With GGA-PBEsol, we obtain for RuCu intermetallic (space group P-6m2) a 300 K lattice-scattering resistivity in the basal plane of 13.74 μΩ-cm, a phonon-limited resistivity along the c axis at 300 K of 17.90 μΩ-cm, an electron-phonon mass enhancement parameter λ of 0.652 and an electronic mean free path at T = 300 K of 3.733 nm.